trigonal Na₄Se₃S (space group #156) by PET-OMat-S (machine-learned potential) → volume of the unit cell 201.6 Å³, number of formula units Z 1